{"formula": "PtAlGe", "sg": "F-43m", "xc": "r2SCAN", "platinum 5d density of states at the Fermi energy per eV per platinum atom": 0.16, "aluminum 3p density of states at the Fermi energy per eV per aluminum atom": 0.25, "germanium 4s density of states at the Fermi energy per eV per germanium atom": 0.053, "germanium 4p density of states at the Fermi energy per eV per germanium atom": 0.45}